Computed values

With r2SCAN shifted to the HSE06 gap, we obtain for BeCd₄S₅ (space group I4̄) a long-wavelength refractive index of 2.30, an electronic contribution to the dielectric constant of 5.28, a real part of the complex refractive index at 589 nm of 2.43, an optical birefringence (λ → ∞) of 0.008, an optical anisotropy Δn (589 nm) of 0.009 and a photon energy hν at the 1 per micron onset of direct absorption of 2.62 eV.